compound, space group, theory, isochoric heat capacity (50 K) [J/(mol K)], isochoric heat capacity (100 K) [J/(mol K)], isochoric heat capacity (200 K) [J/(mol K)], isochoric heat capacity (298 K) [J/(mol K)], isochoric heat capacity (600 K) [J/(mol K)], isochoric heat capacity (1000 K) [J/(mol K)], measured
Na2BaTiO4, I-42m, r2SCAN, 36.8, 83.2, 136.8, 162.4, 188.0, 195.2, -
Ba3InRuIrO9, P63mc, r2SCAN, 76, 166, 264, 309, 354, 366, -
Au2InGaO6, C2/c, r2SCAN, 38, 90, 155, 191, 231, 242, -
ScAl2CON, R-3m, r2SCAN, 5.4, 25.2, 70.8, 100.8, 133.8, 143.4, -
Cu2CdSiTeSe3, Cm, r2SCAN, 76.0, 135.2, 175.2, 187.2, 196.0, 198.4, -
Rb4Fe2O5, C2/c, r2SCAN+U, 89, 154, 211, 236, 263, 270, -
La2Te4O11, C2/c, r2SCAN, 83, 180, 286, 340, 396, 413, -
rubidium metaarsenite (RbAsO2), Pbcm, r2SCAN, 30.0, 51.6, 72.4, 82.8, 94.0, 97.6, -
MgSiAsP, I212121, r2SCAN, 17.2, 42.0, 73.2, 85.6, 96.0, 98.4, -
InPSe3S, P1, r2SCAN+rVV10, 53.4, 90.6, 123.0, 135.6, 145.8, 148.2, -
LiIrF6, R-3, r2SCAN, 36.0, 81.6, 136.8, 162.4, 188.0, 195.2, -
zinc telluride (ZnTe), P63mc, r2SCAN+rVV10, 20.6, 36.8, 46.0, 48.0, 49.4, 49.8, ZnTe (F-43m): heat capacity 11.9 cal/(mol K)
MgSnN2, Pna21, r2SCAN, 9.2, 26.4, 55.2, 72.8, 91.2, 96.4, -
AlB2-type hafnium diboride (HfB2), -, r2SCAN, 5.4, 16.5, 33.9, 48.0, 65.7, 71.4, heat capacity 49.45 J/(mol K) (AlB2 type)
cubic ruthenium diselenide (RuSe2), -, r2SCAN, 10.5, 38.4, 62.1, 68.7, 73.2, 74.1, heat capacity 17.265 cal/(mol K) (298 K)
CsNdZnTe3, Cmcm, r2SCAN+rVV10, 87.0, 126.6, 142.8, 146.4, 148.8, 149.4, -
Ag2Ga2SeS3, C2, r2SCAN, 68.8, 120.0, 168.0, 184.0, 195.2, 198.4, -
Cr4AlB6 MAB phase, -, r2SCAN, 6, 44, 124, 177, 241, 261, -
C2H8Br3CuNO, P-1, r2SCAN+rVV10, 75, 125, 165, 192, 259, 312, -
Ca2ZnMoO6, P21/c, r2SCAN, 27, 84, 160, 197, 233, 243, -
BiSF, Pnma, r2SCAN+rVV10, 22.5, 45.0, 64.2, 69.6, 73.5, 74.4, -
PtCr2O8, C2/m, r2SCAN+rVV10, 32, 80, 150, 190, 243, 262, -
half-Heusler titanium nickel stannide (TiNiSn), -, r2SCAN, 13.8, 40.2, 62.7, 69.0, 73.2, 74.4, -
Ba(BF4)2, C2/m, r2SCAN, 63, 109, 158, 191, 241, 261, -
palladosilicide (dipalladium silicide) (Pd2Si), -, r2SCAN, 21.9, 44.7, 63.3, 69.0, 73.2, 74.4, -
AgCuHgGeS4, I-4, r2SCAN, 68.8, 118.4, 167.2, 183.2, 195.2, 197.6, -
Y(ClO4)3, P63/m, r2SCAN, 64, 128, 202, 253, 338, 373, -
CaPd2P2, I4/mmm, r2SCAN, 37.0, 75.5, 106.0, 115.5, 122.0, 124.0, -
Sr2HfMoO6, P21/c, r2SCAN+U, 39, 98, 169, 202, 235, 244, -
ZnGaAlSe4, I-4, r2SCAN, 53.2, 106.4, 149.1, 161.7, 171.5, 173.6, -
LiRhF6, R-3, r2SCAN, 33.6, 78.4, 135.2, 161.6, 188.0, 195.2, -
Cu2CdSnTeSe3, Cm, r2SCAN+rVV10, 84.0, 146.4, 183.2, 192.0, 197.6, 199.2, -